First-principles data

Formula, Symmetry, Functional, Remark, Result
Ca2FeAl2Si3O13, P21/m, r2SCAN+U, -, energy above the hull (EAH) 58 meV/atom; mass density 3.47 g cm⁻³
CuTb2Ge4O12, P-1, r2SCAN+U, 4f levels left out, energy above the hull (EAH) 20 meV/atom; mass density 5.68 g cm⁻³; net non-4f magnetic moment 1 μB per formula unit
Ho3NdS6, P21/m, r2SCAN meta-GGA, 4f levels left out, energy above the hull (EAH) 0.0 meV/atom; mass density 5.90 g cm⁻³
Gd2ZnPo2O14S2, P-1, r2SCAN meta-GGA, -, energy above the hull (EAH) 0.0 meV/atom; cohesive energy per atom 4.86 eV atom⁻¹; mass density 6.23 g cm⁻³; SOC-corrected formation energy -1.967 eV atom⁻¹